DFT results

Cu5Sn4 with 3 of 15 Cu atoms replaced by Zn and 2 of 12 Sn atoms by Bi by r2SCAN meta-GGA (remark: it fails the test of stability) -> volume change on forming from the elements -5.60 %, heat of formation 0.0192 eV/atom, energy above competing phases 0.080 eV/atom
CuAl with Fe on 2 of 10 Cu sites by r2SCAN meta-GGA -> volume change on forming from the elements -0.492 %, heat of formation -0.216 eV/atom, energy above competing phases 0.0078 eV/atom
PdPb2 with 4 of 8 Pd atoms replaced by Ni and 3 of 16 Pb atoms by Zn by r2SCAN meta-GGA (remark: it fails the test of stability) -> volume change on forming from the elements -7.16 %, heat of formation -0.0406 eV/atom, energy above competing phases 0.1377 eV/atom
Ga-substituted AuAl2 (6 of 14 Al sites) by r2SCAN meta-GGA -> volume change on forming from the elements 5.17 %, heat of formation -0.369 eV/atom, energy above competing phases 0.0041 eV/atom
Sb-substituted Pt3Ga (4 of 8 Ga sites) by r2SCAN meta-GGA -> volume change on forming from the elements -11.14 %, heat of formation -0.3451 eV/atom, energy above competing phases 0.0133 eV/atom
PtGa with Ag on 4 of 12 Pt sites by r2SCAN meta-GGA (remark: it fails the test of stability) -> volume change on forming from the elements -11.6 %, heat of formation -0.463 eV/atom, energy above competing phases 0.078 eV/atom
Au3In2 with Cu on 4 of 12 Au sites by r2SCAN meta-GGA (remark: it fails the test of stability) -> volume change on forming from the elements -0.86 %, heat of formation -0.1460 eV/atom, energy above competing phases 0.0633 eV/atom
In-substituted AuSn (4 of 10 Sn sites) by r2SCAN meta-GGA -> volume change on forming from the elements 1.21 %, heat of formation -0.239 eV/atom, energy above competing phases -0.023 eV/atom
Ag3In with Fe on 2 of 15 Ag sites by r2SCAN meta-GGA (remark: it fails the test of stability) -> volume change on forming from the elements -5.88 %, heat of formation 0.0407 eV/atom, energy above competing phases 0.086 eV/atom
Zn-substituted Ni3Sn2 (2 of 8 Sn sites) by r2SCAN meta-GGA -> volume change on forming from the elements -11.0 %, heat of formation -0.223 eV/atom, energy above competing phases 0.028 eV/atom
Co-substituted Pt2Al3 (2 of 8 Pt sites) by r2SCAN meta-GGA -> volume change on forming from the elements 0.641 %, heat of formation -0.899 eV/atom, energy above competing phases 0.041 eV/atom
NiGa with 2 of 10 Ni atoms replaced by Au and 1 of 10 Ga atoms by Sn by r2SCAN meta-GGA (remark: it fails the test of stability) -> volume change on forming from the elements -14.5 %, heat of formation -0.225 eV/atom, energy above competing phases 0.15 eV/atom
Ni-substituted PdSn (1 of 12 Pd sites) by r2SCAN meta-GGA -> volume change on forming from the elements -8.67 %, heat of formation -0.539 eV/atom, energy above competing phases 0.010 eV/atom
Cu10Sn3 with Zn on 3 of 6 Sn sites by r2SCAN meta-GGA (remark: it fails the test of stability) -> volume change on forming from the elements -4.58 %, heat of formation -0.0135 eV/atom, energy above competing phases 0.024 eV/atom
Ni3In7 by r2SCAN meta-GGA -> volume change on forming from the elements -10.19 %, heat of formation -176.1 kJ/mol, energy above competing phases -14.8 kJ/mol
Sn-substituted NiIn (2 of 12 In sites) by r2SCAN meta-GGA -> volume change on forming from the elements -8.09 %, heat of formation -0.2450 eV/atom, energy above competing phases -0.0134 eV/atom
Sb-substituted CoSn2 (8 of 16 Sn sites) by r2SCAN meta-GGA (remark: it fails the test of stability) -> volume change on forming from the elements -20.1 %, heat of formation 0.143 eV/atom, energy above competing phases 0.22 eV/atom
Sb-substituted Ni5Al3 (2 of 9 Al sites) by r2SCAN meta-GGA (remark: it fails the test of stability) -> volume change on forming from the elements -13.62 %, heat of formation -0.4185 eV/atom, energy above competing phases 0.0675 eV/atom
Pt-substituted Cu7In3 (14 of 28 Cu sites) by r2SCAN meta-GGA -> volume change on forming from the elements -8.56 %, heat of formation -0.366 eV/atom, energy above competing phases 0.027 eV/atom
Al-substituted Cu6Sn5 (4 of 10 Sn sites) by r2SCAN meta-GGA (remark: it fails the test of stability) -> volume change on forming from the elements -2.61 %, heat of formation -0.0773 eV/atom, energy above competing phases 0.0726 eV/atom
Cu-substituted Au3In2 (6 of 12 Au sites) by r2SCAN meta-GGA (remark: it fails the test of stability) -> volume change on forming from the elements -1.36 %, heat of formation -0.122 eV/atom, energy above competing phases 0.082 eV/atom
Al-substituted Ni3Sn (2 of 6 Sn sites) by r2SCAN meta-GGA -> volume change on forming from the elements -13.0 %, heat of formation -0.229 eV/atom, energy above competing phases 0.024 eV/atom
Ni3In7 with Bi on 1 of 14 In sites by r2SCAN meta-GGA -> volume change on forming from the elements -10.82 %, heat of formation -0.1540 eV/atom, energy above competing phases 0.0255 eV/atom
AuAl2 with Pd on 3 of 7 Au sites by r2SCAN meta-GGA -> volume change on forming from the elements 10.1 %, heat of formation -0.552 eV/atom, energy above competing phases 0.013 eV/atom